Calculated properties

Q: What does rev-vdW-DF2 give for Ta$_{2}$Si$_{3}$C$_{4}$Ge (P3m1, trigonal)?
A: The volume of the conventional unit cell is 129.0 Å³ and the number of formula units Z is 1.